First-principles data

When A15 Mo3Si is calculated with HSE06, the unit cell volume (8 atoms) is 114.7 Å³.
We ran PBE+D3(BJ) on MoWP2I2 (P-6m2, no. 187) and found that its cell volume V is 119.6 Å³ and its number of formula units Z is 1.
When Ti3NbN4 (P4/mmm) is calculated with r²SCAN, the cell volume V is 78.66 Å³ and the number of atoms in the cell is 8.
We ran PBE0 on LiLuO2 (P3m1, no. 156) and found that its conventional cell volume is 50.00 Å³ and its number of formula units Z is 1.
When Cs4Li4CrMo3O16 (P-43m, no. 215) is calculated with r2SCAN+rVV10, the cell volume (28 atoms) is 570.6 Å³ and the volume per atom is 20.38 Å³.
When CoNiSi4 (R-3m, no. 166) is calculated with r²SCAN, the volume of the conventional unit cell (hexagonal axes, Z = 3) is 227.7 Å³.
When Ga2O3 (Cc) is calculated with PET-MAD-S 1.6 (machine-learned potential), the unit-cell volume is 265.1 Å³ and the number of formula units Z is 4.
We ran r²SCAN on In2TeS2 (R-3m, no. 166) and found that its unit-cell volume (hexagonal axes, Z = 3) is 391.9 Å³.
We ran r2SCAN+SOC on Y2Pd5SiGe (P4mm, no. 99) and found that its unit cell volume (9 atoms) is 156.2 Å³.
We ran r²SCAN on Pd2InBi (P4/mmm, no. 123) and found that its unit-cell volume is 78.08 Å³ and its number of atoms in the cell is 4.
We ran r²SCAN on AgZnF3 (R-3c) and found that its volume of the conventional unit cell (hexagonal axes, 30 atoms) is 372.6 Å³.
When Ni2InAuSn2 (P-4m2) is calculated with BLYP, the volume of the unit cell is 126.1 Å³, the number of formula units Z is 1 and the volume per atom is 21.01 Å³.